1. Ti<sub>5</sub>P<sub>3</sub>O (P6<sub>3</sub>/mcm): DFT-r2SCAN mean Bader charge on titanium atoms 1.35 e, mean Bader charge on phosphorus atoms -1.79 e, mean Bader charge on oxygen atoms -1.40 e
2. LaNi3In6 (Pmmn): DFT-r2SCAN mean Bader charge on lanthanum atoms 1.39 e, mean Bader charge on nickel atoms -0.52 e, mean Bader charge on indium atoms 0.03 e
3. TlPHSe3 (C2/m): r²SCAN+rVV10 mean Bader charge on thallium atoms 0.63 e, mean Bader charge on phosphorus atoms 0.45 e, mean Bader charge on hydrogen atoms 0.14 e, mean Bader charge on selenium atoms -0.40 e
4. WV<sub>4</sub>S<sub>8</sub> (P6<sub>3</sub>/mmc): DFT-r2SCAN mean Bader charge on vanadium atoms 1.40 e, mean Bader charge on tungsten atoms 1.60 e, mean Bader charge on sulfur atoms -0.90 e
5. ZrInBa<sub>2</sub>O<sub>6</sub> (P4/mmm): DFT-r2SCAN mean Bader charge on barium atoms 1.59 e, mean Bader charge on indium atoms 1.98 e, mean Bader charge on zirconium atoms 2.64 e, mean Bader charge on oxygen atoms -1.30 e
6. Sr2PtAu (P4/mmm): DFT-r2SCAN mean Bader charge on strontium atoms 1.36 e, mean Bader charge on platinum atoms -1.52 e, mean Bader charge on gold atoms -1.20 e
7. Co2AuS4 (Fd-3m): DFT-r2SCAN mean Bader charge on cobalt atoms 0.78 e, mean Bader charge on gold atoms 0.26 e, mean Bader charge on sulfur atoms -0.45 e
8. Cu<sub>2</sub>Sr<sub>3</sub>Ge<sub>3</sub> (Cmcm): DFT-r2SCAN mean Bader charge on strontium atoms 1.37 e, mean Bader charge on copper atoms -0.45 e, mean Bader charge on germanium atoms -1.07 e
9. AgRh<sub>4</sub>Hf<sub>3</sub> (R-3m): DFT-r2SCAN mean Bader charge on hafnium atoms 1.71 e, mean Bader charge on rhodium atoms -1.22 e, mean Bader charge on silver atoms -0.28 e
10. La<sub>4</sub>O<sub>4</sub>S<sub>3</sub> (Amm2): DFT-r2SCAN mean Bader charge on lanthanum atoms 2.07 e, mean Bader charge on oxygen atoms -1.35 e, mean Bader charge on sulfur atoms -0.95 e
11. Ga<sub>2</sub>Mn<sub>5</sub>V (I4/mmm): DFT-r2SCAN mean Bader charge on vanadium atoms 0.55 e, mean Bader charge on manganese atoms 0.10 e, mean Bader charge on gallium atoms -0.51 e
12. Sn<sub>2</sub>P (Cmcm): DFT-r2SCAN mean Bader charge on tin atoms 0.48 e, mean Bader charge on phosphorus atoms -0.97 e
13. Ga<sub>5</sub>ZnCo<sub>4</sub> (P4/mmm): DFT-r2SCAN mean Bader charge on cobalt atoms -0.31 e, mean Bader charge on zinc atoms 0.04 e, mean Bader charge on gallium atoms 0.24 e
14. Rh<sub>2</sub>Ru<sub>3</sub>Ni (P-1): DFT-r2SCAN mean Bader charge on nickel atoms 0.11 e, mean Bader charge on ruthenium atoms 0.08 e, mean Bader charge on rhodium atoms -0.18 e
15. Re<sub>2</sub>NiBa<sub>4</sub>O<sub>12</sub> (R-3m): r²SCAN+U mean Bader charge on barium atoms 1.63 e, mean Bader charge on nickel atoms 1.39 e, mean Bader charge on rhenium atoms 3.06 e, mean Bader charge on oxygen atoms -1.17 e
16. SnCu<sub>2</sub>Pd<sub>9</sub> (P4/mmm): DFT-r2SCAN mean Bader charge on palladium atoms -0.17 e, mean Bader charge on copper atoms 0.31 e, mean Bader charge on tin atoms 0.91 e
17. Ag<sub>5</sub>CuMg<sub>6</sub> (Cmmm): DFT-r2SCAN mean Bader charge on magnesium atoms 1.55 e, mean Bader charge on copper atoms -1.50 e, mean Bader charge on silver atoms -1.56 e
18. Mn<sub>4</sub>MgS<sub>8</sub> (R-3m): DFT-r2SCAN mean Bader charge on magnesium atoms 1.70 e, mean Bader charge on manganese atoms 1.35 e, mean Bader charge on sulfur atoms -0.88 e
19. ZrSe<sub>2</sub>O<sub>8</sub> (Pnma): DFT-r2SCAN mean Bader charge on zirconium atoms 2.83 e, mean Bader charge on selenium atoms 3.09 e, mean Bader charge on oxygen atoms -1.13 e
20. AlTi<sub>3</sub>C (Pm-3m): DFT-r2SCAN mean Bader charge on titanium atoms 1.25 e, mean Bader charge on aluminum atoms -1.37 e, mean Bader charge on carbon atoms -2.40 e
21. NbAg<sub>3</sub>Te<sub>2</sub>S<sub>2</sub> (Cmm2): r²SCAN+rVV10 mean Bader charge on silver atoms 0.21 e, mean Bader charge on niobium atoms 1.57 e, mean Bader charge on tellurium atoms -0.35 e, mean Bader charge on sulfur atoms -0.76 e
22. C<sub>2</sub>H<sub>6</sub>O<sub>2</sub>S (Cmcm): r²SCAN+rVV10 mean Bader charge on carbon atoms -0.23 e, mean Bader charge on hydrogen atoms 0.11 e, mean Bader charge on oxygen atoms -1.40 e, mean Bader charge on sulfur atoms 2.59 e
23. Rb3Sc3NpS8 (R-3m): r²SCAN+rVV10 mean Bader charge on rubidium atoms 0.81 e, mean Bader charge on scandium atoms 1.89 e, mean Bader charge on neptunium atoms 2.03 e, mean Bader charge on sulfur atoms -1.27 e
24. Zr<sub>5</sub>CN<sub>4</sub> (R-3m): DFT-r2SCAN mean Bader charge on zirconium atoms 2.00 e, mean Bader charge on carbon atoms -2.16 e, mean Bader charge on nitrogen atoms -1.96 e